crystal, space group, system, method, phonon-limited resistivity at 300 K [μΩ cm]
tetragonal Y₂TiRh₃, P4/mmm, on the lattice of Sc2TiRh3, r2SCAN, 30.4